Calculated properties

Compound  Symmetry  Theory  Result
monoclinic Ca₂SnSe₃  C2/c, monoclinic  r2SCAN  cell volume (Z = 4) 643.0 Å³
Ga3AlN4  Pm  PET-OMAD-S+D3(BJ) (machine-learned potential)  cell volume 87.68 Å³; number of formula units Z 1
tetragonal Ba₅AgZn₄  P4/mmm, tetragonal  PET-MAD-S 1.6 (machine-learned potential)  cell volume 336.7 Å³; number of formula units Z 1
trigonal Li₂ZrI₆  P3̄1m, trigonal  r2SCAN+rVV10  cell volume 298.8 Å³; number of formula units Z 1
oldhamite (CaS)  -  r2SCAN  cell volume (Z = 4) 185.6 Å³; volume per atom 23.21 Å³
orthorhombic As₂S₅  Fdd2, orthorhombic  LDA  cell volume (56 atoms) 1361 Å³; volume per atom 24.31 Å³
Zn5In2S8  I-4m2  HSE06  cell volume (30 atoms) 657.1 Å³
rhombohedral Ga₃AlBP₅  R3m, rhombohedral  PBEsol  cell volume (hexagonal axes, 30 atoms) 554.1 Å³